Calculated properties

1. Na4CePu3S8 in R-3m, rhombohedral: DFT (r2SCAN) computed band gap 0.35 eV
2. KTl2AgF8 in Pmmm: r²SCAN shifted to the HSE06 gap refractive index along the a axis at 589 nm 1.78, refractive index for 589 nm light polarised parallel to the b-axis 1.76, refractive index at 589 nm for light polarized along c 1.77
3. Sr2Sb2Se5 in Ima2, orthorhombic: r²SCAN+rVV10 energy spacing of the two uppermost valence bands 0.71 eV
4. DyV6Sn6 in P6/mmm, hexagonal: DFT (r2SCAN) reflectance at a wavelength of 450 nm 43 %, reflectance at a wavelength of 550 nm 45 %, reflectance at a wavelength of 633 nm 47 %, reflectance at a wavelength of 650 nm 48 %